Simulation summary

Cd2MgSeTe2 [C2] by PET-OMAD-S (machine-learned potential) -> lowest optical phonon at the zone centre (negative if imaginary) 27.37 cm⁻¹, mean lattice thermal conductivity at 300 K 0.863 W/(m K), mean lattice thermal conductivity at 300 K with a single isotope of each element 0.866 W/(m K)
WO₃(201) surface [P2₁2₁2₁, no. 19], on: cation by r²SCAN -> adsorption energy of H2O on a metal or metalloid ion -1.30 eV, adsorption energy of NH3 on a metal or metalloid ion -1.71 eV, adsorption energy of H2O on a metal or metalloid ion less that of NH3 0.40 eV
Pt₃Pd₃Ta₂Mg₄ [P4/mmm, no. 123] by PET-OMat-S (machine-learned potential) -> formation energy -0.67 eV/atom
BaH2 [P63/mmc], holes by HSE06 + SOC -> Seebeck coefficient at 600 K (doping 1e+18 per cm³) 519 μV/K, Seebeck coefficient at 600 K (doping 1e+19 per cm³) 322 μV/K, Seebeck coefficient at 600 K (doping 1e+20 per cm³) 138 μV/K, Seebeck coefficient at 600 K (doping 1e+21 per cm³) 45 μV/K
Ba2ThS4 [Pbam], (101) surface by r2SCAN+rVV10 -> surface energy 0.73 J/m2
NaSr4Ta3O12 [Im-3m] by MACE-MPA-0 (machine-learned potential) -> formation energy -3.02 eV/atom
Hf₃Gd₄O₁₂ [P1̄, no. 2] by r²SCAN -> elastic constant (C45) 4.2 GPa, elastic constant (C46) 2.0 GPa, elastic constant (C56) 7.1 GPa
Sn₃InZn₄Ba₂ [P4̄m2, no. 115] by r²SCAN -> colour CIELAB (L*) 78, colour CIELAB (a*) 0.00, colour CIELAB (b*) -4, colour CIELAB (C*) 4